Th<sub>2</sub>Y<sub>8</sub>Ca<sub>2</sub>C<sub>15</sub> (P2/m, monoclinic) was studied in PBEsol, where its unit cell volume (Z = 2) equals 864.5 Å³ and its volume per atom equals 16.01 Å³.